| Compound | Symmetry | Theory | Remark | Net magnetic moment [μB/formula unit] |
|---|---|---|---|---|
| Fr1 S3 V1 | No. 2 | r2SCAN+rVV10 | - | 0.00 |
| Ba4Ca2Al9 | R-3m | DFT-r2SCAN | - | 0.00 |
| Ag3 Li1 | No. 221 | DFT-r2SCAN | - | 0.00 |
| Al3 Er3 Ge2 Ni1 | No. 189 | DFT-r2SCAN | 4f moments left out | 0.00 |
| Cl6 K1 Li1 Sb1 | No. 163 | r2SCAN+rVV10 | - | 1.00 |
| ZrMoN | P4/nmm | DFT-r2SCAN | - | 0.00 |
| Ge6 Os7 Sc4 | No. 229 | DFT-r2SCAN | - | 1.19 |
| Ag1 K2 O4 Sb1 | No. 123 | DFT-r2SCAN | - | 0.00 |
| O3 Pb2 Rb2 | No. 199 | DFT-r2SCAN | - | 0.00 |
| henmilite (Ca2Cu[B(OH)4]2(OH)4) | No. 2 | DFT-r2SCAN | - | 0.00 |
| Co2 Sc1 Si2 Zr1 | No. 26 | DFT-r2SCAN | - | 0.00 |
| Be3 Co1 F9 Na1 | No. 9 | DFT-r2SCAN | another spin order may be lower | 3.00 |